Calculated properties

Crystal	Symmetry	Theory	Volume of the unit cell [Å³]	Number of formula units Z
CsNaLa2O4	P-6m2	vdW-DF-cx	149.0	1